First-principles data

Formula, Space group, Case, Method, Result
Sn2Cu2Sr, C2/m, "neutral strontium-site vacancy, Sr-rich", r2SCAN, formation energy before relaxation 3.46 eV; change in total magnetic moment 0.0 Bohr magnetons
Ba2Mg3AgGe4, P-4m2, "neutral Ge vacancy, site 1c at 0.5 0.5 0.5, Ge-rich", r2SCAN, formation energy before relaxation 0.77 eV; change in total magnetic moment 0.0 Bohr magnetons
BiGa8As7, F-43m, "neutral bismuth-site vacancy, Bi-rich", r2SCAN, formation energy before relaxation 2.38 eV
Cr4Zr2Si5, Ibam, "neutral chromium-site vacancy, site 8g at 0 0.31 0.25, Cr-rich", r2SCAN, formation energy before relaxation 1.87 eV; change in total magnetic moment 2.3 Bohr magnetons
BeP2 (beryllium diphosphide), P4_12_12, "neutral phosphorus-site vacancy, site 8b at 0.01 0.98 0.63, P-rich", r2SCAN, formation energy before relaxation 3.59 eV; change in total magnetic moment 1 Bohr magnetons
Ba4In2Te2S5, P4/mbm, "neutral In vacancy, In-rich", r²SCAN+rVV10, formation energy before relaxation 4.98 eV; change in total magnetic moment 1 Bohr magnetons
GaLaBaO4, P2_12_12_1, "neutral oxygen-site vacancy, site 4a at 0.15 0.75 0.46, O-rich", r2SCAN, formation energy before relaxation 5.33 eV; change in total magnetic moment 0.0 Bohr magnetons
Sr2Sb, I4/mmm, "neutral antimony-site vacancy, Sb-rich", r²SCAN+rVV10, formation energy before relaxation 4.38 eV
β-Li3PO4, Pmn21, "neutral O vacancy, site 2a at 0 0.82 0.83, O-rich", r2SCAN, formation energy before relaxation 5.76 eV; change in total magnetic moment 0.0 Bohr magnetons
Ca3Si9B36C, R3m, "neutral C vacancy, C-rich", r2SCAN, formation energy before relaxation 6.02 eV; change in total magnetic moment 2 Bohr magnetons
V4CP2, P-62m, "neutral phosphorus-site vacancy, site 1b at 0 0 0.5, P-rich", r2SCAN, formation energy before relaxation 2.29 eV
UBa2S6, P4_2/nmc, "neutral sulfur-site vacancy, site 8g at 0.25 0.56 0.42, S-rich", r²SCAN+rVV10, formation energy before relaxation 0.99 eV; change in total magnetic moment 0.0 Bohr magnetons
VSe5, Cmcm, "neutral selenium-site vacancy, site 8f at 0 0.43 0.65, Se-rich", r²SCAN+rVV10, formation energy before relaxation 1.60 eV; change in total magnetic moment 0.9 Bohr magnetons
IrMg3O6, R-3, "neutral magnesium-site vacancy, Mg-rich", r2SCAN, formation energy before relaxation 8.95 eV; change in total magnetic moment 0.0 Bohr magnetons
ThCr2Si2-type Pd2SrSb2, -, "neutral strontium-site vacancy, Sr-rich", r2SCAN, formation energy before relaxation 3.75 eV; change in total magnetic moment 0.0 Bohr magnetons
AsTe, Fm-3m, "neutral Te vacancy, Te-rich", r²SCAN+rVV10, formation energy before relaxation 1.56 eV